{"compound": "rock-salt vanadium nitride", "system": "dilute Pt impurity", "method": "r²SCAN", "remark": "it replaces N; with a chemical potential of -1.58 eV for the replaced atom", "heat of solution from its element [eV]": 3.94}
{"compound": "V3CP", "space_group": "Cmcm", "system": "dilute O substitutional on C", "method": "r²SCAN", "remark": "with a chemical potential of -1.08 eV for the replaced atom", "heat of solution from its element [eV]": -3.45}